Calculated properties

According to r²SCAN+DMFT at 600 K with a fixed double counting, TiGa₆ [P6₃/mmc] has a proportion of states on the magnetic ions at the poorer edge of the DMFT band gap, defined as 0 if the gap is absent or set by a broad band of 0.00 % and an electronic heat capacity coefficient by DMFT of 8.19 mJ/(mol K²).

According to PBEsol+DMFT, W2CoPt [Pmmm] (on the lattice of W2IrPt) has an electronic specific heat coefficient of 16.400 mJ/(mol K²).

At the PBEsol+DMFT level, an isolated sheet of TaV₃Te₈ [R3̄m] (1 layer) shows an electronic specific heat coefficient of 100.02 mJ/(mol K²).

At the PBEsol+DMFT level, Ti2N [P-31m] shows an electronic specific heat coefficient of 6.714 mJ/(mol K²).

At the PBEsol+DMFT level, Ir₄Ru₅ [I4/mmm] shows an electronic specific heat coefficient of 21.330 mJ/(mol K²).

At the r2SCAN level, Ag(O₂)F [C222₁] shows a vibrational entropy at 50 K of 24.0 J/(mol K), a vibrational entropy at 100 K of 55.2 J/(mol K), a vibrational entropy at 200 K of 103.6 J/(mol K), a vibrational entropy at 298 K of 136.8 J/(mol K), a vibrational entropy at 600 K of 200.0 J/(mol K) and a vibrational entropy at 1000 K of 248.4 J/(mol K).

At the r2SCAN level, Sr₂Zn₃ [Cmcm] shows a ΔE_hull of 2 meV/atom, a cohesive energy of 1.83 eV per atom, a density of states at the Fermi energy of 0.81 per eV per atom, a Sommerfeld parameter γ from the bare DOS at EF of 9.55 mJ/(mol K²) and a density ρ of 4.45 g/cm^3.

At the r2SCAN level, La₂Cu₃Zn₄Ga [P4̄m2] shows a ΔE_hull of 72 meV/atom, a cohesive energy of 3.14 eV per atom, a density of states at the Fermi energy of 0.67 per eV per atom, a Sommerfeld parameter γ from the bare DOS at EF of 15.8 mJ/(mol K²) and a density ρ of 7.17 g/cm^3.

At the r2SCAN level, Sr2MgPt4Ge3 [P-4m2] shows a ΔE_hull of 39 meV/atom, a cohesive energy of 4.84 eV per atom, a density of states at the Fermi energy of 0.53 per eV per atom, a Sommerfeld parameter γ from the bare DOS at EF of 12.6 mJ/(mol K²), a density ρ of 9.97 g/cm^3 and a ΔEf with SOC of -0.846 eV per atom.

According to r²SCAN+rVV10, glassy SiZnLaOx (Si:Zn:La = 58:27:15) (remark: a learned potential made the glass) has a phonon entropy Sph (T = 300 K) of 2.14 k_B per atom and an energy of zero-point motion of 87.2 meV/atom.

According to r2SCAN, Ba₂BiGaO₆ [Fm3̄m] has a ΔE_hull of 5 meV/atom, a cohesive energy of 4.79 eV per atom, a density of states at the Fermi energy of 0.04 per eV per atom, a Sommerfeld parameter γ from the bare DOS at EF of 1.0 mJ/(mol K²), a density ρ of 7.75 g/cm^3 and a ΔEf with SOC of -2.117 eV per atom.

According to r2SCAN, Ti₃Ni₁₂Si [P4/mmm] has a ΔE_hull of 6 meV/atom, a cohesive energy of 5.11 eV per atom, a density of states at the Fermi energy of 0.11 per eV per atom, a Sommerfeld parameter γ from the bare DOS at EF of 4.2 mJ/(mol K²) and a density ρ of 8.17 g/cm^3.

According to r2SCAN, Ca3Al2As4 [Pnnm] has a vibrational entropy at 50 K of 24.3 J/(mol K), a vibrational entropy at 100 K of 88.2 J/(mol K), a vibrational entropy at 200 K of 201.6 J/(mol K), a vibrational entropy at 298 K of 281.7 J/(mol K), a vibrational entropy at 600 K of 432.0 J/(mol K) and a vibrational entropy at 1000 K of 545.4 J/(mol K).

According to r²SCAN+rVV10, Sb₈Te₃ [R3̄m] has a ΔE_hull of 4 meV/atom, a cohesive energy of 2.77 eV per atom, a density of states at the Fermi energy of 0.06 per eV per atom, a Sommerfeld parameter γ from the bare DOS at EF of 1.4 mJ/(mol K²), a density ρ of 6.48 g/cm^3 and a ΔEf with SOC of -0.052 eV per atom.

According to harmonic phonons in HSE06 (with PBEsol+U's Born charges), NaMnSi₂O₆ [C2/c] has a phonon entropy at 298 K calculated with the HSE06 hybrid functional of 149 J/(mol K), a heat capacity at 298 K in the harmonic approximation (HSE06) of 166 J/(mol K), a first phononic band gap edge ratio ω_top/ω_bottom from HSE06 (1 when there is no gap) of 1.03, an ω_max(Γ) (HSE06, no LO-TO splitting) of 1039 cm^-1, a HSE06 imaginary soft-mode frequency (most negative value, 0 if none) of 0 cm^-1 and a minimum Γ-point optical mode frequency with the HSE06 hybrid functional (imaginary modes negative) of 128 cm^-1.

According to PET-OMAD-S (machine-learned potential), VWTiRu [F4̄3m] has a lowest ω_opt(Γ) (< 0 if imaginary) of 187.2 cm^-1, an average linear thermal expansion coefficient at 300 K of 6.943 ×10⁻⁶ K⁻¹, a Grüneisen parameter at 300 K of 1.752, a heat capacity Cp at 300 K of 92.68 J/(mol K) and a third-law entropy at 298.15 K of 113.00 J/(mol K).